* tetragonal ordered Zr0.5Ti0.5In (space group P4/mmm): DFT (r2SCAN) maximum ρλ over the transport axes 20.7 ×10⁻¹⁶ Ω m²